Computed values

compound; space group; functional; bulk modulus [GPa]
tetragonal palladium chromium titanium oxide (PdCrTiO6); P42nm, tetragonal; r²SCAN+U; 234